## Mg3N2(10-11) surface (No. 167), outermost layer half a plane of Mg, subsurface N, Mg and Mg
r2SCAN results
energy of occupied surface states above the valence band maximum: 0.57 eV
depth of empty surface states below the conduction band minimum: 0.51 eV
tensile surface stress τ averaged over in-plane directions: -0.9 N/m

## MoCaSr2O6(001) surface (No. 59), outermost layer half a plane of O, subsurface 2 Sr
r2SCAN results
energy of occupied surface states above the valence band maximum: 0.40 eV
tensile surface stress τ averaged over in-plane directions: 0.3 N/m

## SrCaO4(100) surface (No. 5), outermost layer half a plane of O, subsurface O
r2SCAN results
energy of occupied surface states above the valence band maximum: 0.84 eV
depth of empty surface states below the conduction band minimum: 0.42 eV
tensile surface stress τ averaged over in-plane directions: 0.3 N/m

## CoSr2SbO6(001) surface (No. 12), outermost layer half a plane of Co, subsurface O
r2SCAN+U results
energy of occupied surface states above the valence band maximum: 0.24 eV
tensile surface stress τ averaged over in-plane directions: -1.4 N/m

## GaScCa2Te5(010) surface (No. 36), outermost layer Te, subsurface Te
r2SCAN+rVV10 results
energy of occupied surface states above the valence band maximum: 0.54 eV
tensile surface stress τ averaged over in-plane directions: 0.0 N/m

## La2FeAlO6 (R-3), (10-14) surface, ending in 2 O over La2FeAlO2
r2SCAN+U results
energy of occupied surface states above the valence band maximum: 0.19 eV
tensile surface stress τ averaged over in-plane directions: 1.6 N/m

## Mn3SiO4F2(100) surface (No. 62), outermost layer 2 F, subsurface MnO
r2SCAN+U results
energy of occupied surface states above the valence band maximum: 0.32 eV
tensile surface stress τ averaged over in-plane directions: 0.7 N/m

## GaSbS3(111) surface (No. 62), outermost layer S, subsurface Sb, S and S
r2SCAN+rVV10 results
energy of occupied surface states above the valence band maximum: 0.29 eV
tensile surface stress τ averaged over in-plane directions: 0.1 N/m